We ran PBEsol+SOC on polonium [P3221] (remark: doubtful: it relaxed to a cell whose proportions differ from the given one's by over 8%) and found that its cell volume V (3 atoms) is 111.6 Å³.
We ran PBE+D3(BJ) on fcc metallic silver and found that its cell volume V is 67.45 Å³ and its number of atoms in the cell is 4.
We ran r2SCAN on CaAuZn2Ge [I4mm] and found that its cell volume V is 192.7 Å³, its number of atoms in the cell is 10 and its volume per atom is 19.27 Å³.
When TiNb2WC4 [R3m] is calculated with r2SCAN, the cell volume V (hexagonal axes, 24 atoms) is 257.7 Å³ and the volume per atom is 10.74 Å³.